Compound  Space group  Functional  Result
magnesium zinc mercury sulfide MgZn$_{2}$HgS$_{4}$  I$\bar{4}$  PBEsol  unit cell volume (16 atoms) 343.2 Å³; volume per atom 21.45 Å³
copper silver iodide CuAg$_{3}$I$_{4}$  P$\bar{4}$3m  GFN1-xTB (tight binding)  cell volume (8 atoms) 274.2 Å³
intermetallic HfIrGa  F$\bar{4}$3m  LAK  cell volume V (Z = 4) 237.9 Å³; volume per atom 19.82 Å³
α-Sn  -  GFN1-xTB (tight binding)  unit cell volume (8 atoms) 275.4 Å³; volume per atom 34.43 Å³